{"formula": "trigonal K2Li4O6U", "sg": "P-3m1, No. 164", "xc": "HSE06", "calculated Eg (direct) [eV]": 4.289}
{"formula": "monoclinic GeO3Zn", "sg": "C2/m, No. 12", "case": "on the lattice of ZnSnO3", "xc": "HSE06", "calculated Eg (direct) [eV]": 2.538}
{"formula": "LuSi2TaO8", "sg": "I-4m2", "case": "on the lattice of LaSi2TaO8", "xc": "HSE06", "calculated Eg (direct) [eV]": 4.838}
{"formula": "trigonal Br2ClCs3", "sg": "P-3m1, No. 164", "xc": "HSE06", "calculated Eg (direct) [eV]": 5.535}